Formula & Symmetry & Method & Remark & Result & expt. \\
\hline
Cs$_2$NaYBr$_6$ & P2$_1$/c & r2SCAN+rVV10 & - & convex hull distance ΔE$_{hull}$ 0.0 meV per atom; cohesive energy (E$_{coh}$) 3.70 eV atom⁻¹; density 4.04 g/cm³ & Cs2NaYBr6 (Fm-3m): density = 3.9 g/cm³ (Ce-doped) \\
La2Te4SO14 & P-1 & DFT (r2SCAN) & - & convex hull distance ΔE$_{hull}$ 0.0 meV per atom; cohesive energy (E$_{coh}$) 4.76 eV atom⁻¹; density 5.26 g/cm³; formation energy with SOC -1.904 eV atom⁻¹ & - \\
LiHgVO$_4$ & P$\bar{4}$2$_1$m & r2SCAN+rVV10 & - & convex hull distance ΔE$_{hull}$ 15 meV per atom; cohesive energy (E$_{coh}$) 4.62 eV atom⁻¹; density 5.66 g/cm³; formation energy with SOC -1.953 eV atom⁻¹ & - \\
PbCu$_2$TeO$_6$ & P1 & DFT (r2SCAN) & - & convex hull distance ΔE$_{hull}$ 85 meV per atom; cohesive energy (E$_{coh}$) 3.93 eV atom⁻¹; density 6.97 g/cm³; formation energy with SOC -0.901 eV atom⁻¹ & - \\
Tb$_3$Si$_2$O$_6$Cl$_5$ & C2/m & DFT (r2SCAN) & 4f levels left out & convex hull distance ΔE$_{hull}$ 0.0 meV per atom; density 4.27 g/cm³ & - \\
K3NaAg2H6 & P-3m1 & DFT (r2SCAN) & - & convex hull distance ΔE$_{hull}$ 47 meV per atom; cohesive energy (E$_{coh}$) 2.11 eV atom⁻¹; density 2.61 g/cm³ & - \\
BaHgF$_6$ & R$\bar{3}$m & DFT (r2SCAN) & - & convex hull distance ΔE$_{hull}$ 0.0 meV per atom; cohesive energy (E$_{coh}$) 3.22 eV atom⁻¹; density 6.03 g/cm³; formation energy with SOC -2.260 eV atom⁻¹ & - \\
K$_5$GaO$_4$ & Pmmn & DFT (r2SCAN) & - & convex hull distance ΔE$_{hull}$ 56 meV per atom; cohesive energy (E$_{coh}$) 3.41 eV atom⁻¹; density 2.81 g/cm³ & - \\
Rb$_2$LaPuTe$_4$ & P2/m & r2SCAN+rVV10 & - & convex hull distance ΔE$_{hull}$ 1 meV per atom; cohesive energy (E$_{coh}$) 4.05 eV atom⁻¹; density 5.59 g/cm³; formation energy with SOC -1.582 eV atom⁻¹ & - \\
C$_6$H$_8$Cl$_2$N$_2$Pt & P2/c & r2SCAN+rVV10 & - & convex hull distance ΔE$_{hull}$ 213 meV per atom; cohesive energy (E$_{coh}$) 4.62 eV atom⁻¹; density 2.92 g/cm³; formation energy with SOC -0.230 eV atom⁻¹ & - \\
H$_3$TeSBr$_3$ & P1 & r2SCAN+rVV10 & - & convex hull distance ΔE$_{hull}$ 57 meV per atom; cohesive energy (E$_{coh}$) 2.36 eV atom⁻¹; density 3.60 g/cm³; formation energy with SOC -0.227 eV atom⁻¹ & - \\
SrV3O8 & C2/m & r2SCAN+U & - & convex hull distance ΔE$_{hull}$ 10 meV per atom; density 3.62 g/cm³ & - \\
Rb$_3$FeS$_3$ & P2$_1$/c & r2SCAN+rVV10 & - & convex hull distance ΔE$_{hull}$ 0.0 meV per atom; cohesive energy (E$_{coh}$) 3.57 eV atom⁻¹; density 3.28 g/cm³ & - \\
CsErGeTe$_3$ & P2$_1$/m & r2SCAN+rVV10 & 4f levels left out & convex hull distance ΔE$_{hull}$ 6 meV per atom; density 5.55 g/cm³; formation energy with SOC -1.099 eV atom⁻¹ & - \\
Zn3In2S6 & P3m1 & r2SCAN+rVV10 & - & convex hull distance ΔE$_{hull}$ 78 meV per atom; cohesive energy (E$_{coh}$) 3.43 eV atom⁻¹; density 4.38 g/cm³ & Zn3In2S6 (hexagonal): density = 4.23 g/cm³ \\
RbLiGeF6 & P312 & DFT (r2SCAN) & - & convex hull distance ΔE$_{hull}$ 14 meV per atom; cohesive energy (E$_{coh}$) 4.25 eV atom⁻¹; density 3.34 g/cm³ & - \\
Y$_7$PtBr$_{12}$ & R$\bar{3}$ & r2SCAN+rVV10 & - & convex hull distance ΔE$_{hull}$ 14 meV per atom; cohesive energy (E$_{coh}$) 4.61 eV atom⁻¹; density 4.83 g/cm³; formation energy with SOC -1.888 eV atom⁻¹ & - \\
C$_{24}$H$_{32}$FeN$_2$O$_{10}$ & P$\bar{1}$ & r2SCAN+rVV10 & - & convex hull distance ΔE$_{hull}$ 132 meV per atom; cohesive energy (E$_{coh}$) 4.80 eV atom⁻¹; density 1.54 g/cm³ & - \\
RbBaAsS$_4$ & P2$_1$/m & r2SCAN+rVV10 & - & convex hull distance ΔE$_{hull}$ 0.0 meV per atom; cohesive energy (E$_{coh}$) 3.88 eV atom⁻¹; density 3.48 g/cm³ & - \\
GdRhCl6 & C2 & r2SCAN+rVV10 & - & convex hull distance ΔE$_{hull}$ 60 meV per atom; cohesive energy (E$_{coh}$) 4.00 eV atom⁻¹; density 3.86 g/cm³ & - \\
AlTaW$_2$O$_8$ & P2/c & r2SCAN+U & - & convex hull distance ΔE$_{hull}$ 53 meV per atom; density 8.96 g/cm³ & - \\
Bi$_2$Sb$_2$Te$_3$Se$_3$ & R3m & r2SCAN+rVV10 & - & convex hull distance ΔE$_{hull}$ 2 meV per atom; cohesive energy (E$_{coh}$) 2.92 eV atom⁻¹; density 6.86 g/cm³; formation energy with SOC -0.241 eV atom⁻¹ & - \\
Na3Ca2TaO6 & C2/m & DFT (r2SCAN) & - & convex hull distance ΔE$_{hull}$ 8 meV per atom; cohesive energy (E$_{coh}$) 5.46 eV atom⁻¹; density 4.61 g/cm³; formation energy with SOC -2.762 eV atom⁻¹ & - \\
SrCuInTe$_3$ & P2$_1$/m & r2SCAN+rVV10 & - & convex hull distance ΔE$_{hull}$ 84 meV per atom; cohesive energy (E$_{coh}$) 3.52 eV atom⁻¹; density 6.04 g/cm³; formation energy with SOC -0.812 eV atom⁻¹ & - \\